monoclinic CrWO4 (P21/c) by r²SCAN+U -> Curie temperature 175 K, mean field temperature 246 K, Curie Weiss temperature 165 K, magnon bandwidth 153 meV, spin wave stiffness 114 meV Å², exchange stiffness 2.8 pJ/m